In experiments on Cu3Sn (Pmmn), the linear thermal expansion coefficient is 19 10⁻⁶/K (orthorhombic Cu3Ti type). At the r²SCAN level, Cu3Ti-type Cu₃Sn shows a mean linear thermal expansion at 300 K in the full quasi-harmonic approximation by r2SCAN of 22.6 10⁻⁶/K and a share of the positive part of the expansion at 300 K that modes with a negative Grüneisen parameter cancel, by r2SCAN of 0.00 %. At the HSE06 level, Li₂Fe(CO₃)(PO₄) (#2) shows a sizes of the largest moments within atomic spheres (Fe) of 4.04 μB. According to r2SCAN, against HSE06's band edges, a hydrogen interstitial defect in BeGeAs₂ (#33) has a defect's donor level, below the conduction-band bottom of 0.51 eV, a defect's acceptor level, above the valence-band top of 0.58 eV, a defect's deepest level, from the nearer band edge of 0.51 eV and a formation energy of interstitial H⁺ at the valence-band top of 1.63 eV. At the r²SCAN level, CaNiSi (#14) (remark: metallic, and in good metals electrons carry most of the heat) shows a bulk over shear modulus of 1.79, a longitudinal sound speed of 5.23 km/s, a transverse sound speed of 2.96 km/s, a mean sound speed of 3.29 km/s, a Debye temperature of 370 K and a minimum lattice thermal conductivity of 0.89 W/(m K). According to r2SCAN with spin–orbit coupling, n-type carriers in In₄GeSb₂Te (#121) (remark: The undoped crystal's own electrons and holes change the coefficient by 10 μV/K or more up to 10¹⁸ per cm³ at 600 K and up to 10¹⁹ at 900 K, and the second set's often at heavier doping and lower temperature too. Those values hang on the gap, and on giving electrons and holes the same relaxation time. r2SCAN usually makes a gap too narrow. HSE06 gives these bands a gap of 0.22 eV) has a Seebeck coefficient at 300 K (doping 1e+18 per cm³) of -66 μV/K and a Seebeck coefficient at 300 K (doping 1e+19 per cm³) of -33 μV/K. At the r²SCAN level, TaNbVMo (F-43m) shows a states at Fermi level with spin-orbit coupling of 0.88 per eV per atom. At the r²SCAN level, ZrRhGa (#189) (remark: has imaginary modes) shows a most imaginary phonon frequency of -97 cm-1 and a highest phonon frequency of 237 cm-1. At the r²SCAN level, TiSn₇O₁₆ (#71) shows a highest mode slope of 6.0 cm-1/GPa, a highest mode Gruneisen parameter of 1.62, a least Gruneisen parameter of modes from 50 cm-1 of -6.0 and a bulk modulus of 207 GPa. According to r²SCAN, Sc₁₂Cu₅In (#71) has a resistivity times mean free path along worst axis of 69.6 ×10⁻¹⁶ Ω m². According to r²SCAN, Y2MgInN (P4/mmm) has a mean Bader charge (Y) of 1.62 e, a mean Bader charge (Mg) of 1.56 e, a mean Bader charge (In) of -2.57 e and a mean Bader charge (N) of -2.23 e. At the Boltzmann equation in r2SCAN, with Mg's mass set to 65.4 level, Mg₃V₂O₈ (#64) (temperature: 300, mass of: Mg, mass: 65.4) shows a share of the lattice thermal conductivity that is tunnelling between modes at 300 K by the Boltzmann equation in r2SCAN, with one element's mass changed of 6.00 %, a share of the heat-carrying phonons' scattering that is by four-phonon collisions at 300 K by the Boltzmann equation in r2SCAN, with one element's mass changed of 4.0 %, a free path beyond which half of the heat is carried at 300 K by the Boltzmann equation in r2SCAN, with one element's mass changed of 68.1 nm, a lattice thermal conductivity along a at 300 K by the Boltzmann equation in r2SCAN, with one element's mass changed of 7.44 W/(m K), a lattice thermal conductivity along b at 300 K by the Boltzmann equation in r2SCAN, with one element's mass changed of 6.35 W/(m K) and a lattice thermal conductivity along c at 300 K by the Boltzmann equation in r2SCAN, with one element's mass changed of 8.12 W/(m K). According to r2SCAN with HSE06 band edges, Ti on Ta's site in InTa(PO4)2(SO4) (Cc) (remark: further charges may be stable) has a zero phonon line (electron capture at charge 0) of 3.37 eV, a relaxation energy (electron capture at charge 0) of 1.28 eV, a mean phonon energy (electron capture at charge 0) of 81 meV, a lower bound on the Huang Rhys factor (electron capture at charge 0) of 15.7, a classical barrier to nonradiative capture (electron capture at charge 0) of 0.85 eV and an emission peak if radiative (electron capture at charge 0) of 2.09 eV.